Calculated properties

Ga2AlBP4 (space group P3m1), +1.5% biaxial strain in the (10-10) plane / DFT (r2SCAN) / lowest q = 0 optical phonon frequency ν_opt (minus sign if imaginary) 75.42 cm⁻¹
Cd7S3SeTe3 (space group R3m) / Stillinger-Weber (force field) / lowest q = 0 optical phonon frequency ν_opt (minus sign if imaginary) 27.30 cm⁻¹
CsMgAgO2 (space group Cmme) / DFT-PBEsol / lowest q = 0 optical phonon frequency ν_opt (minus sign if imaginary) -28.54 cm⁻¹ / mean clamped-ion dielectric constant 4.261 / long-wavelength index of refraction (isotropic average) 2.064
LiSrAs (space group P4/nmm) / GAM / lowest q = 0 optical phonon frequency ν_opt (minus sign if imaginary) 81.38 cm⁻¹
cuprite (copper(I) oxide), under biaxial strain of +1.5% in the (111) plane / DFT-PBEsol / lowest q = 0 optical phonon frequency ν_opt (minus sign if imaginary) 57.71 cm⁻¹
F6FrPt (space group R-3m), under biaxial strain of +1% in the (0001) plane / DFT-PBEsol / lowest q = 0 optical phonon frequency ν_opt (minus sign if imaginary) 36.77 cm⁻¹
AuCa2CuP2 (space group P-6m2) / SevenNet-0 (machine-learned potential) / lowest q = 0 optical phonon frequency ν_opt (minus sign if imaginary) 32.26 cm⁻¹
Rh5Ta3 (space group Cmmm), under biaxial strain of -0.8% in the (001) plane / DFT-PBEsol / lowest q = 0 optical phonon frequency ν_opt (minus sign if imaginary) 98.44 cm⁻¹
InPt2Y2 (space group Immm) / hybrid DFT (HSE06) / lowest q = 0 optical phonon frequency ν_opt (minus sign if imaginary) 69.39 cm⁻¹
BaSrSe2O6 (space group R-3), +0.5% uniaxial strain along [1-100] / DFT-PBEsol / lowest q = 0 optical phonon frequency ν_opt (minus sign if imaginary) 74.33 cm⁻¹ / mean clamped-ion dielectric constant 3.303 / long-wavelength index of refraction (isotropic average) 1.817
HfRu2Ti (space group Fm-3m), under biaxial strain of +2.4% in the (001) plane / DFT-PBEsol / lowest q = 0 optical phonon frequency ν_opt (minus sign if imaginary) 166.0 cm⁻¹
AgAuPb4 (space group P4/mmm) / PET-OMAD-S (machine-learned potential) / lowest q = 0 optical phonon frequency ν_opt (minus sign if imaginary) 38.85 cm⁻¹
MgNa2PbSe4 (space group I-4), at p = 1 GPa / DFT (r2SCAN) / lowest q = 0 optical phonon frequency ν_opt (minus sign if imaginary) 55.35 cm⁻¹
AsGa3N4 (space group R3m) / hybrid DFT (HSE06) / lowest q = 0 optical phonon frequency ν_opt (minus sign if imaginary) -68.73 cm⁻¹
Ag2Ga2S3Te (space group C2) / DFT-PBEsol / lowest q = 0 optical phonon frequency ν_opt (minus sign if imaginary) 23.01 cm⁻¹
K2Pb2S3 (space group C2/m) / DFT (LDA) / lowest q = 0 optical phonon frequency ν_opt (minus sign if imaginary) 53.07 cm⁻¹
AlMg2Pd2 (space group Immm), +1.5% uniaxial strain parallel to [001] / DFT (r2SCAN) / lowest q = 0 optical phonon frequency ν_opt (minus sign if imaginary) 84.17 cm⁻¹
Ba2Nb2O7 (space group C2/m) / DFT-PBEsol / lowest q = 0 optical phonon frequency ν_opt (minus sign if imaginary) 58.49 cm⁻¹ / mean clamped-ion dielectric constant 3.346 / long-wavelength index of refraction (isotropic average) 1.829
Pt3Ti5 (space group P-4m2) / DFT-PBEsol / lowest q = 0 optical phonon frequency ν_opt (minus sign if imaginary) 99.11 cm⁻¹
NiAs-type PtSn / SG4 / lowest q = 0 optical phonon frequency ν_opt (minus sign if imaginary) 79.73 cm⁻¹
Na6OSe2 (space group P-3m1) / r²SCAN+D4 / lowest q = 0 optical phonon frequency ν_opt (minus sign if imaginary) -59.62 cm⁻¹ / mean clamped-ion dielectric constant 3.853 / long-wavelength index of refraction (isotropic average) 1.963 / ne − no 0.024
beta-molybdenum monoboride (space group Cmcm), under biaxial strain of +3.6% in the (100) plane / HSEsol / lowest q = 0 optical phonon frequency ν_opt (minus sign if imaginary) 184.5 cm⁻¹
BaCaN4 (space group C2) / DFT (r2SCAN) / lowest q = 0 optical phonon frequency ν_opt (minus sign if imaginary) 123.2 cm⁻¹
NaLi2ScP2 (space group P-3m1) / DFT-PBEsol / lowest q = 0 optical phonon frequency ν_opt (minus sign if imaginary) 94.31 cm⁻¹